Calculated properties

Q: What does DFT-r2SCAN give for recoil-free γ-ray resonance absorption by antimony-121 in Pd3AuSb8 (space group No. 148)?
A: The mean isomer shift δ with respect to InSb is -1.31 mm/s.

Q: What does DFT-r2SCAN give for recoil-free γ-ray resonance absorption by antimony-121 in La2Pd9Sb3 (space group No. 63)?
A: The mean isomer shift δ with respect to InSb is 2.21 mm/s.

Q: What does r2SCAN+rVV10 give for the 121Sb Mössbauer spectrum of Sb4AsTe7 (space group P-3m1)?
A: The mean isomer shift δ with respect to InSb is -5.68 mm/s.

Q: What does r2SCAN+rVV10 give for the 121Sb Mössbauer spectrum of Sr2Ag3AuSb4 (space group P-4m2)?
A: The mean isomer shift δ with respect to InSb is -0.37 mm/s.